With PBEsol+D3(BJ), we obtain for 4H-GeC (space group P63mc) a cell volume (Z = 4) of 94.49 Å³. Calculations on Zr$_{3}$SiC$_{2}$ (space group P6$_{3}$/mmc, hexagonal) with r2SCAN yield a cell volume (Z = 2) of 182.6 Å³ and a volume per atom of 15.22 Å³. With PET-OMat-S (machine-learned potential), we obtain for Fe$_{2}$CoPd (space group P4/mmm, tetragonal) a cell volume of 50.71 Å³ and a number of atoms in the cell of 4. With PET-OMAD-S (machine-learned potential), we obtain for NaBiHf$_{2}$O$_{6}$ (space group P4/mmm, tetragonal) a cell volume (Z = 1) of 134.3 Å³. Calculations on Ca(OH)I·4H$_{2}$O (space group P$\bar{1}$, triclinic) with r2SCAN+rVV10 yield a cell volume of 327.4 Å³, a number of formula units Z of 2 and a volume per atom of 10.23 Å³. With r2SCAN, we obtain for MnNiF$_{6}$ (space group R$\bar{3}$, rhombohedral) a cell volume (hexagonal axes, Z = 3) of 273.9 Å³. With rev-vdW-DF2, we obtain for Pt3TeSe4S (space group Cm) a cell volume of 383.3 Å³, a number of atoms in the cell of 18 and a volume per atom of 21.30 Å³. Calculations on HfNbTi$_{2}$N$_{4}$ (space group I4/mmm, tetragonal) with PBEsol yield a cell volume of 163.4 Å³, a number of formula units Z of 2 and a volume per atom of 10.21 Å³.